Calculated properties

* trigonal AlCdCl6Na [P312]: r2SCAN+rVV10 Vzz at the Na nucleus -0.153 ×10²¹ V/m², Na-site field-gradient asymmetry parameter 0.00, magnitude of CQ(Na) 0.386 MHz, frequency of the uppermost Na NQR line 0.193 MHz, Vzz at the Cd nucleus 2.75 ×10²¹ V/m², Cd-site field-gradient asymmetry parameter 0.00
* tetragonal CCr2LaSi2 [P4/mmm]: DFT (r2SCAN) ratio of absorption cross-section to particle volume for a small sphere suspended in water at wavelengths of 400 to 700 nm 13 μm²/μm³, ratio of absorption cross-section to particle volume for a small sphere suspended in water at wavelengths of 700 to 1350 nm 5.3 μm²/μm³